Ba5NbN5 (Pbcm) by r2SCAN → volume of the conventional unit cell 977.2 Å³, number of atoms in the cell 44, volume per atom 22.21 Å³
Hf2Ti2Al3 (P6/mmm) by PBEsol → volume of the conventional unit cell 122.8 Å³, number of formula units Z 1
Hf2VC3 (P-3m1) by PET-OMat-S (machine-learned potential) → volume of the conventional unit cell (6 atoms) 67.82 Å³
Ta5VC3 (P3m1) by r2SCAN → volume of the conventional unit cell 120.1 Å³, number of atoms in the cell 9
K3LiO2 (Pn-3m) by PBEsol → volume of the conventional unit cell (12 atoms) 227.4 Å³
HfWSi2C4 (P3m1) by BLYP → volume of the conventional unit cell (Z = 1) 103.9 Å³, volume per atom 12.99 Å³
2H-MoSSe (P63mc) by r²SCAN+D3(BJ) → volume of the conventional unit cell (Z = 2) 114.4 Å³, volume per atom 19.07 Å³
Os2Si3 (Pbcn) by BEEF-vdW → volume of the conventional unit cell (40 atoms) 569.2 Å³, volume per atom 14.23 Å³
La6IrSe5 (C2/m) by r²SCAN+rVV10 → volume of the conventional unit cell (24 atoms) 678.7 Å³, volume per atom 28.28 Å³
LiAlTi2O6 (Pmm2) by SevenNet-l3i5 (machine-learned potential) (remark: doubtful: it relaxed to a cell whose proportions differ from the given one's by over 8%) → volume of the conventional unit cell 140.0 Å³, number of atoms in the cell 10
C14H4Se12 (P21) by HSE06+D3 → volume of the conventional unit cell 1136 Å³, number of formula units Z 2, volume per atom 18.94 Å³
spinel Er2CdS4 by HSE06+D3 → volume of the conventional unit cell 1339 Å³, number of atoms in the cell 56
FeIr5In4 (P4/mmm) by MACE-MPA-0 (machine-learned potential) → volume of the conventional unit cell (Z = 1) 164.3 Å³
Na2Ca3Cl8 (R-3m) by r2SCAN → volume of the conventional unit cell (hexagonal axes) 1106 Å³, number of atoms in the cell 39
Si2H6Se (P42nm) by r²SCAN+D4 → volume of the conventional unit cell (Z = 2) 295.6 Å³
CuAuCdSiTe4 (I-4) by LDA → volume of the conventional unit cell (Z = 2) 442.3 Å³